Simulation summary

With r2SCAN, we obtain for GeReO4 (C2/m, No. 12) a centre of the filled O p states of -5.48 eV.